DFT results

PbTiO₄ [#29] by r2SCAN+rVV10 => total magnetic moment 0.00 μB/formula unit
TiIrO₃ [#146] by LDA => total magnetic moment 0.00 μB per formula unit
grattarolaite (Fe₃O₃(PO₄)) by r2SCAN+U => magnetic moment 0.00 μB/formula unit
CoBrI [#160] by rev-vdW-DF2 => magnetic moment 0.00 μB/formula unit